First-principles data

Bi₂Cd₂Se₅ (P3̄m1, #164); rev-vdW-DF2; volume of the unit cell (Z = 1): 237.4 Å³
AgAl (P2₁3, #198); EAM (force field); volume of the unit cell (8 atoms): 140.4 Å³
BaPdRuGe2 (I-4m2); DFT (PBEsol); volume of the unit cell: 207.5 Å³; number of formula units Z: 2
AlSb (aluminium antimonide); DFT (PBE); volume of the unit cell: 242.1 Å³; number of atoms in the cell: 8; volume per atom: 30.26 Å³